Calculated properties

crystal & space group & theory & result \\
\hline
KMgSb & P63mc & PBEsol & unit cell volume 232.8 Å³; number of formula units Z 2; volume per atom 38.80 Å³ \\
Mo4Rh8Co3Ir & Cm & PBEsol & unit cell volume (Z = 2) 424.0 Å³ \\